Simulation summary

r2SCAN-L run on Bi2CsMg2Rb (space group No. 99) finished: mean atomic volume = 37.2 A^3/atom
r2SCAN run on Hf2Ni4Si4Ti (space group No. 71) finished: mean atomic volume = 13.6 A^3/atom